{"formula": "tetragonal VW2Ir9", "sg": "P4/mmm, #123", "xc": "r²SCAN", "DOS(EF) [per eV per atom]": 0.55}
{"formula": "monoclinic YMoN3", "sg": "C2/c, #15", "xc": "r2SCAN+rVV10", "shear modulus [GPa]": 44, "modulus of elasticity in tension [GPa]": 110}